Calculated properties

MS-PBEl predicts that Ni₄NbWAl₆ (C2/m, #12) has a unit cell volume (Z = 2) of 321.7 Å³. r²SCAN+U predicts that Cs4Co3F10 (P-1) has a unit cell volume of 625.9 Å³, a number of formula units Z of 2 and a volume per atom of 18.41 Å³. rev-vdW-DF2 predicts that PdS₂I₆ (P1̄, #2) has a unit cell volume (Z = 1) of 312.7 Å³. SevenNet-0 (machine-learned potential) gives TaTe2 (Pa-3) a unit cell volume of 320.7 Å³, a number of formula units Z of 4 and a volume per atom of 26.73 Å³. r²SCAN+U predicts that Li4Cu3NiO7F (R3m) has a unit cell volume (hexagonal axes) of 415.7 Å³ and a number of atoms in the cell of 48. r²SCAN gives BaAg₂Se₂ (I4/mmm, #139) a unit cell volume of 250.6 Å³, a number of formula units Z of 2 and a volume per atom of 25.06 Å³. r²SCAN gives Fe₅Co₂₄ (I4̄3m, #217) a unit cell volume of 639.2 Å³, a number of atoms in the cell of 58 and a volume per atom of 11.02 Å³. r²SCAN+rVV10 predicts that YBiSnO6 (P21/c) has a unit cell volume (36 atoms) of 462.2 Å³ and a volume per atom of 12.84 Å³. r²SCAN gives Mo (Im-3m) a unit cell volume (2 atoms) of 31.37 Å³. r²SCAN gives AuInSTe (I2₁2₁2₁, #24) a unit cell volume of 454.9 Å³ and a number of formula units Z of 4. HSE06 predicts that LaCu₅ (F4̄3m, #216) has a unit cell volume (24 atoms) of 378.6 Å³. MACE-MPA-0 (machine-learned potential) predicts that In₂NBr (R3m, #160) has a unit cell volume (hexagonal axes, Z = 3) of 301.9 Å³.